Computed values

According to EAM (force field), Fe2CoPt (space group No. 63) has a frequency of the lowest Γ-point optical mode (negative values denote imaginary frequencies) of 78.66 cm⁻¹.
At the MACE-MPA-0 (machine-learned potential) level, β-PdCu (uniaxial ε_[110] = +2%, ε⊥ = 0) shows a frequency of the lowest Γ-point optical mode (negative values denote imaginary frequencies) of 179.2 cm⁻¹.